First-principles data

At the DFT (PBEsol) level, La6SeSO6 [R3] shows a volume of the conventional unit cell (hexagonal axes, 42 atoms) of 874.3 Å³ and a volume per atom of 20.82 Å³.